Computed values

compound & symmetry & method & plasma frequency [eV] & rms Fermi velocity [×10⁵ m/s] & resistivity times mean free path [×10⁻¹⁶ Ω m²] & lowest plasma frequency [eV] & highest plasma frequency [eV] & resistivity times mean free path along best axis [×10⁻¹⁶ Ω m²] \\
\hline
MnAuSb2 & Pm & r²SCAN & 6.85 & 9.60 & 10.6 & 6.36 & 7.26 & 9.63 \\